Computed values

Calculations on ordered Ga0.6Al1.4Se3 in Cm (gap: HSE06, wavelength: 193, period: 100, width: 30, height: 150) with Meep, on r²SCAN with the gap of HSE06 yield a wire grid polarizer contrast ratio at 193 nm of 38.6 dB and a WGP transmittance at 193 nm of 27 %.
With Meep, on r²SCAN+U with the gap of HSE06, we obtain for Ni3Li2F8 in P4_332 a wire grid polarizer contrast ratio at 193 nm of 0.5 dB and a WGP transmittance at 193 nm of 93 %.
Calculations on M'-TaYO4 in P2/c with Meep, on r²SCAN with the gap of HSE06 yield a wire grid polarizer contrast ratio at 193 nm of 7.2 dB and a WGP transmittance at 193 nm of 37 %.
With Meep, on r²SCAN+rVV10 with the gap of HSE06, we obtain for Sb3AsO6 in Pc a wire grid polarizer contrast ratio at 193 nm of 38.8 dB and a WGP transmittance at 193 nm of 25 %.
With Meep, on r²SCAN+U with the gap of HSE06, we obtain for Ta2Cr2O11 in P2_1/m a wire grid polarizer contrast ratio at 193 nm of 29.1 dB and a WGP transmittance at 193 nm of 29 %.
Calculations on GeSb2O5 in Cmc2_1 with Meep, on r²SCAN+rVV10 with the gap of HSE06 yield a wire grid polarizer contrast ratio at 193 nm of 33.3 dB and a WGP transmittance at 193 nm of 26 %.
Calculations on CsCl-type AlSc with Meep, on r²SCAN yield a wire grid polarizer contrast ratio at 193 nm of 22.2 dB and a WGP transmittance at 193 nm of 36 %.